With BLYP, we obtain for hcp Er a cell volume V of 63.40 Å³ and a number of atoms in the cell of 2.